First-principles data

open-framework silicon (Si24) (-1.6% axial strain in the [010] direction) was studied in BEEF-vdW (remark: without LO-TO splitting), where its highest zone-center phonon frequency equals 536 cm⁻¹. Experimentally, unstrained Si (Fd-3m) has a highest zone-centre phonon of 520 cm⁻¹ (Raman scattering).
Ba$_{3}$CoO$_{5}$ (I4/mcm) was studied in r²SCAN+U, where its field gradient Vzz (Co) equals -2.33 ×10²¹ V/m², its field gradient's asymmetry (Co) equals 0.00, its quadrupole coupling size (Co) equals 23.7 MHz and its highest NQR line (Co) equals 5.08 MHz.
alpha-SrCr$_{2}$O$_{4}$ was studied in r²SCAN+U, where its elastic constant (C11) equals 245 GPa, its elastic constant (C12) equals 60.6 GPa, its elastic constant (C13) equals 86.7 GPa, its elastic constant (C22) equals 270 GPa, its elastic constant (C23) equals 67.4 GPa and its elastic constant (C33) equals 267 GPa.
The point defect Mg$_{Al}$ in ordered CuIn$_{0.5}$Al$_{0.5}$Te$_{2}$ (I$\bar{4}$2m) (at the chemical potential limit most favorable to the defect) was studied in r²SCAN+rVV10 with HSE06 band edges, where its formation energy with Fermi level at valence band top (charge 0) equals 0.71 eV and its formation energy with Fermi level at valence band top (charge -1) equals 0.75 eV.
Within r²SCAN+rVV10, C2H10N2O12S4Zn3 (C2/c) is found to have an electron mass within layers of 5.6 m_e, an electron density of states mass of 6.6 m_e, an effective density of conduction states at 300 K of 4.3e+20 per cm³, a distance to the next conduction band of 0.00 eV, a hole mass of 7.4 m_e and a hole mass within layers of 21 m_e.
Within r²SCAN+rVV10, InAl3Te4 (P63mc) (at 600 K) is found to have a median speed (heat carriers along the worst direction) of 1.2 km/s and a median lifetime (heat carriers along the worst direction) of 33 ps.
Within r2SCAN, Sr$_{6}$Y$_{2}$Al$_{4}$O$_{15}$ (C2) is found to have an elastic constant (C46) of 3.7 GPa.
Within r2SCAN, V$_{7}$Os (I4/mmm) is found to have a net magnetic moment of 0.00 μB per atom.